r²SCAN gives LiBaZr2F11 [I4/m] a field gradient Vzz (Li) of 0.086 ×10²¹ V/m², a field gradient's asymmetry (Li) of 0.00, a quadrupole coupling size (Li) of 0.083 MHz, a highest NQR line (Li) of 0.042 MHz, a field gradient Vzz (Ba) of -3.02 ×10²¹ V/m² and a field gradient's asymmetry (Ba) of 0.00.

r²SCAN predicts that Rh5CuIn4 [P4/mmm] has a field gradient Vzz (Cu) of 2.24 ×10²¹ V/m², a field gradient's asymmetry (Cu) of 0.00, a quadrupole coupling size (Cu) of 11.9 MHz and a highest NQR line (Cu) of 5.95 MHz.

r²SCAN gives Na2Hf2ZrS6 [C2/m] a field gradient Vzz (Na) of -0.32 ×10²¹ V/m², a field gradient's asymmetry (Na) of 0.02, a quadrupole coupling size (Na) of 0.804 MHz, a highest NQR line (Na) of 0.402 MHz, a field gradient Vzz (Hf) of -5.88 ×10²¹ V/m² and a field gradient's asymmetry (Hf) of 0.18.

r²SCAN gives LaNi4Si4 [I4/m] a field gradient Vzz (La) of 12.1 ×10²¹ V/m², a field gradient's asymmetry (La) of 0.00, a quadrupole coupling size (La) of 60.1 MHz, a highest NQR line (La) of 12.9 MHz, a field gradient Vzz (Ni) of -0.61 ×10²¹ V/m² and a field gradient's asymmetry (Ni) of 0.92.